* O5PTa (space group P4/nmm): PBE magnetic moment 0.00 μB/formula unit
* Cs3La2PuTe6 (space group C2/m): r2SCAN+rVV10 magnetic moment 5.00 μB/formula unit
* Ba4CaTi5O15 (space group P4/mmm): r2SCAN magnetic moment 0.00 μB/formula unit
* Cs2RbFeF6 (space group Fm-3m): r2SCAN+U (remark: the magnetic order is undecided) magnetic moment 5.0 μB/formula unit